DFT results

Formula  Symmetry  Functional  Reflectance (450 nm) [%]  Reflectance (550 nm) [%]  Reflectance (633 nm) [%]  Reflectance (650 nm) [%]
Au2Mg5Ca  Immm, orthorhombic  DFT-r2SCAN  72  77  77  77